First-principles data

* ZnWO<sub>3</sub>F<sub>2</sub> (Cmcm, orthorhombic), Li incorporated on the Zn sublattice: r2SCAN with HSE06 band edges (remark: further charges may be stable) ZPL energy for electron capture by the 0 charge state 3.67 eV, Franck–Condon relaxation energy on electron trapping by the 0 charge state 1.66 eV, ⟨ħω⟩ (e⁻ capture, initial q = 0) 61 meV, Huang–Rhys factor S (lower bound, electron capture, q = 0) 27.2, classical activation energy for non-radiative electron capture by a centre of charge 0 0.60 eV, free-to-bound emission peak (radiative electron capture, initial q = 0) 2.00 eV
* Pb(OH)I (Pnma), N on O's site: r2SCAN with HSE06 band edges ZPL energy for electron capture by the 0 charge state 2.79 eV, Franck–Condon relaxation energy on electron trapping by the 0 charge state 0.62 eV, ⟨ħω⟩ (e⁻ capture, initial q = 0) 32 meV, Huang–Rhys factor S (lower bound, electron capture, q = 0) 19.5, classical activation energy for non-radiative electron capture by a centre of charge 0 1.90 eV, free-to-bound emission peak (radiative electron capture, initial q = 0) 2.17 eV
* titanium tin oxide (TiSnO<sub>3</sub>) (P2<sub>1</sub>/m, monoclinic), Sn self-interstitial: r2SCAN+rVV10 with HSE06 band edges (remark: further charges may be stable) ZPL energy for electron capture by the +4 charge state 1.76 eV, Franck–Condon relaxation energy on electron trapping by the +4 charge state 0.52 eV, ⟨ħω⟩ (e⁻ capture, initial q = +4) 48 meV, Huang–Rhys factor S (lower bound, electron capture, q = +4) 10.8, classical activation energy for non-radiative electron capture by a centre of charge +4 0.74 eV, free-to-bound emission peak (radiative electron capture, initial q = +4) 1.24 eV
* calcium indate (Fd-3m, cubic), O vacancy: r2SCAN with HSE06 band edges (remark: further charges may be stable) ZPL energy for hole capture by the +1 charge state 2.10 eV, Franck-Condon shift d<sub>FC</sub> for capture of a hole by a center of charge +1 0.76 eV, average phonon energy ⟨ħω⟩ for hole trapping at a defect of charge +1 46 meV, lower bound on the HR factor for hole capture at charge +1 16.3, classical NMP hole-capture barrier (initial charge state +1) 0.60 eV, emission peak energy for radiative hole capture in charge state +1 1.35 eV